Simulation summary

* PrMnGe (P4/nmm): TM unit cell volume (Z = 2) 117.2 Å³
* rhombohedral InAlO3 (R3c): r2SCAN cell volume V (hexagonal axes) 305.2 Å³, number of atoms in the cell 30, volume per atom 10.17 Å³
* orthorhombic K4AuH3 (Fmmm): PBEsol unit cell volume 1640 Å³, number of formula units Z 8, volume per atom 25.62 Å³
* monoclinic rubidium carbonate (P21/c): revPBE (remark: it relaxed far from the starting structure) unit-cell volume (24 atoms) 501.4 Å³
* MgCd3HgTe5 (R3m): r2SCAN conventional cell volume (hexagonal axes) 1050 Å³, number of formula units Z 3
* orthorhombic Ta4Pd (Fmmm): PBEsol cell volume 339.9 Å³, number of formula units Z 4, volume per atom 16.99 Å³
* trigonal Ba2TiNbSe6 (P-3m1): PBE volume of the conventional unit cell (10 atoms) 272.7 Å³
* monoclinic WTlOI3Br (Cm): rVV10 cell volume V 427.1 Å³, number of formula units Z 2, volume per atom 30.51 Å³
* AgMnGe2O6 (P2): PBE+U cell volume V 161.8 Å³, number of formula units Z 1
* trigonal TiIr3Al2 (P-3m1): r2SCAN unit-cell volume (6 atoms) 84.24 Å³
* triclinic Al17O21N3 (P1): r2SCAN unit cell volume (41 atoms) 375.2 Å³
* NbAl (Cmmm): r2SCAN cell volume (Z = 2) 66.81 Å³
* triclinic ordered Hf0.75Zr0.25O2 (P1): PBEsol unit-cell volume 132.8 Å³, number of atoms in the cell 12
* cubic Zn5SbO7F (P213): HSE06 unit cell volume (56 atoms) 636.7 Å³
* CoTi2WN5 (Cm): HSE06 volume of the unit cell 182.5 Å³, number of atoms in the cell 18, volume per atom 10.14 Å³
* trigonal PdPtSbSn (P3m1): PBEsol unit cell volume 80.36 Å³, number of formula units Z 1